trigonal thallium gallium aluminum antimonide TlGa4AlSb6 (P3m1) by PBEsol → lowest optical phonon at the zone centre (negative if imaginary) 20.86 cm⁻¹
monoclinic NH4NbO(C2O4)2·4H2O (P21/m) by r²SCAN+rVV10 → energy above hull 43 meV/atom, cohesive energy 4.70 eV/atom, density 2.27 g/cm³
tetragonal molybdenum arsenide Mo5As4 (I4/m), interstitial Mo diffusion, path: the easiest by r²SCAN on a learned potential's paths → migration barrier 0.72 eV
orthorhombic BaZnGeSe4 (Ama2) by r²SCAN+rVV10 → energy above hull 0.0 meV/atom, cohesive energy 3.80 eV/atom, density 4.92 g/cm³ [experimental value: density = 4.897 g/cm³ (orthorhombic, from X-ray cell)]
PtS2 (R-3m), electrons by HSE06 with spin–orbit coupling → Seebeck coefficient at 900 K (doping 1e+18 per cm³) -753 μV/K, Seebeck coefficient at 900 K (doping 1e+19 per cm³) -555 μV/K, Seebeck coefficient at 900 K (doping 1e+20 per cm³) -358 μV/K, Seebeck coefficient at 900 K (doping 1e+21 per cm³) -174 μV/K
Nb2VSe6 (P-1) by r²SCAN+rVV10 → elastic constant (C45) -0.4 GPa, elastic constant (C46) 0.6 GPa, elastic constant (C56) -17.2 GPa
orthorhombic lithium rhodium boride Li2Rh3B2 (Pbam) by r²SCAN → permittivity at 633 nm (ε1) 3.3, permittivity at 633 nm (ε2) 17
hexagonal intermetallic SmMgIn (P-62m) by r²SCAN with spin–orbit coupling (remark: The undoped crystal's own electrons and holes change the coefficient by 10 μV/K or more up to 10²⁰ per cm³ at 300 K, up to 10²¹ at 600 K and up to 10²¹ at 900 K, and the second set's often at heavier doping and lower temperature too. Those values, of which some even have their sign reversed, hang on the overlap, and on giving electrons and holes the same relaxation time. r2SCAN can close a real gap. In the DFT code and without spin-orbit coupling, HSE06 gives these bands no gap) → undoped Seebeck coefficient (300 K) -15 μV/K, undoped Seebeck coefficient (600 K) -26 μV/K, undoped Seebeck coefficient (900 K) -24 μV/K
B2 PrMg(110)/cubic Fe(110) interface by r²SCAN+rVV10 → work of separation 2.96 J/m², shortest distance across 2.64 Å, contact potential -1.60 eV
Ge–O glass (33.3 at.% Ge and 66.7 at.% O), N incorporated on the O site (N_{O}), arithmetic mean over sites by r²SCAN (remark: the same calculation in HSE06 failed its lab check; a learned potential made the glass) → transition level above valence band (+1/0) 0.57 eV, transition level above valence band (0/-1) 2.27 eV
KSr2PuBr8 (P2/m) by r²SCAN+U → magnetisation 0.13 T
BiInS3 (Pnma), S vacancy, site 4c at 0.5 0.25 0.12 by HSE06 (remark: further charges may be stable) → transition level above valence band (+2/0) 1.90 eV, transition level below conduction band (+2/0) 0.27 eV